{"compound": "rhombohedral CuMg3AlS5", "space_group": "R3m", "method": "r2SCAN meta-GGA", "unit cell volume (hexagonal axes, Z = 3) [Å³]": 540.3}
{"compound": "orthorhombic La2Ni8SiGe", "space_group": "Immm", "method": "HSE06 hybrid DFT", "conventional cell volume (24 atoms) [Å³]": 343.7}
{"compound": "CsCl-type RuAl", "method": "DFT (PBE)", "volume of the conventional unit cell (2 atoms) [Å³]": 27.25, "volume per atom [Å³]": 13.62}
{"compound": "monoclinic Cd3Al3Sb3S2O", "space_group": "Cm", "method": "HSE06 hybrid DFT", "cell volume V [Å³]": 614.1, "number of atoms in the cell": 24}
{"compound": "In15Sn4Bi", "space_group": "P4/mmm", "method": "r2SCAN meta-GGA", "unit cell volume [Å³]": 538.4, "number of formula units Z": 1}
{"compound": "Ti4TaNbP2", "space_group": "Amm2", "method": "r2SCAN+D3(BJ)", "unit-cell volume [Å³]": 243.5, "number of formula units Z": 2}
{"compound": "monoclinic V2WCl7", "space_group": "Cm", "method": "r2SCAN+U", "volume of the unit cell (Z = 2) [Å³]": 480.0}
{"compound": "monoclinic La6Bi3PS2", "space_group": "C2/m", "method": "r2SCAN meta-GGA", "unit cell volume (24 atoms) [Å³]": 752.6}